{"compound": "manganese selenide Mn2Se3", "space_group": "C2/m, #12", "method": "r²SCAN", "Fermi-level DOS projected onto Mn 3d orbitals (per eV per Mn atom)": 0.17, "Fermi-level DOS projected onto Se 4p orbitals (per eV per Se atom)": 0.30}
{"compound": "ordered ScHf1.5Zr0.5N3", "space_group": "C2/m, #12", "method": "r²SCAN", "Fermi-level DOS projected onto Sc 3d orbitals (per eV per Sc atom)": 0.31, "Fermi-level DOS projected onto Hf 5d orbitals (per eV per Hf atom)": 0.39, "Fermi-level DOS projected onto Zr 4d orbitals (per eV per Zr atom)": 0.64, "Fermi-level DOS projected onto N 2p orbitals (per eV per N atom)": 0.087}
{"compound": "HfAgAuZn intermetallic", "space_group": "F-43m, #216", "method": "r²SCAN", "Fermi-level DOS projected onto Hf 5d orbitals (per eV per Hf atom)": 1.08, "Fermi-level DOS projected onto Ag 4d orbitals (per eV per Ag atom)": 0.090, "Fermi-level DOS projected onto Au 5d orbitals (per eV per Au atom)": 0.066, "Fermi-level DOS projected onto Zn 3d orbitals (per eV per Zn atom)": 0.016}
{"compound": "Nd2W2O9", "space_group": "P21/c", "method": "r²SCAN", "remark": "4f levels left out", "calculated smallest direct band-gap energy Eg,dir [eV]": 3.72, "calculated band gap with SOC [eV]": 3.67, "calculated lowest direct bandgap including spin-orbit interaction [eV]": 3.67}
{"compound": "La3O3Cl", "space_group": "R-3, #148", "method": "r²SCAN", "formation energy relative to the convex hull [meV atom⁻¹]": 37, "cohesion energy [eV atom⁻¹]": 6.31, "crystallographic density Dx [g/cc]": 5.46}
{"compound": "strontium hafnium oxide Sr6HfO8", "space_group": "Fm-3m, #225", "system": "CB electrons", "method": "r2SCAN + spin-orbit coupling", "peak thermoelectric power factor per relaxation time at 300 K for a thermopower magnitude of 100 μV/K or more [×10¹⁰ W/(m K² s)]": 2.9, "peak thermoelectric power factor per relaxation time at 600 K for a thermopower magnitude of 100 μV/K or more [×10¹⁰ W/(m K² s)]": 24}
{"compound": "zincospiroffite (Zn2Te3O8)", "system": "Li_Zn", "method": "r2SCAN with HSE06 band edges", "remark": "further charges may be stable", "ZPL position for electron capture by a center of charge 0 [eV]": 3.83, "E_rel (e⁻ capture at q = 0) [eV]": 0.98, "mean phonon energy ħω for electron capture at q = 0 [meV]": 55, "lower bound on the Huang–Rhys factor S for electron capture in charge state 0": 18.1, "classical energy barrier to non-radiative electron capture by the defect in charge state 0 [eV]": 2.06, "emission maximum assuming radiative electron capture by a center of charge 0 [eV]": 2.85}
{"compound": "Na3Cr3GeSe8", "space_group": "R-3m, #166", "method": "HSE06", "calculated smallest direct band-gap energy Eg,dir [eV]": 0.63}
{"compound": "Mg6ZrBi", "space_group": "Amm2", "method": "r²SCAN", "electric field gradient (EFG) Vzz at zirconium nuclei [×10²¹ V/m²]": 3.06, "asymmetry parameter η of the Zr EFG tensor": 0.25, "Zr quadrupolar coupling magnitude [MHz]": 13.0, "highest NQR transition frequency for Zr [MHz]": 3.86, "electric field gradient (EFG) Vzz at bismuth nuclei [×10²¹ V/m²]": 17.5, "asymmetry parameter η of the Bi EFG tensor": 0.14}
{"compound": "nickel iridium silicide Ni2IrSi", "space_group": "P4/mmm, #123", "method": "r²SCAN", "electronic DOS at the Fermi energy [per eV per atom]": 0.42}
{"compound": "Cu2HgSiSe2S2", "space_group": "Fmm2, #42", "system": "H_i, in the growth regime where the defect forms most readily", "method": "r2SCAN with HSE06 band edges", "formation energy at the VBM for charge state +1 [eV]": 0.70, "formation energy at the VBM for charge state -1 [eV]": 2.87}
{"compound": "FeCo3Ni2 intermetallic", "space_group": "P3m1, #156", "method": "SevenNet-0 (machine-learned potential)", "bulk elastic modulus [GPa]": 123}
{"compound": "Sc2SnN", "space_group": "P63/mmc", "method": "r2SCAN+rVV10", "cell volume per atom [Å³ per atom]": 16.8}
{"compound": "Nb6WPd intermetallic", "space_group": "I4/mmm, #139", "method": "mBEEF", "calculated band gap Eg [eV]": 0.00}
{"compound": "KMnAs2O7", "space_group": "P-1", "method": "r2SCAN+U", "electron effective mass m* [m₀]": 1.60}
{"compound": "LiNO2·H2O", "space_group": "P2_1/c, #14", "measured": "LiNO2(H2O) (phase not stated): density 1.615 g/cm³ (273 K)", "method": "r2SCAN+rVV10", "formation energy relative to the convex hull [meV atom⁻¹]": 78, "cohesion energy [eV atom⁻¹]": 3.85, "crystallographic density Dx [g/cc]": 1.72}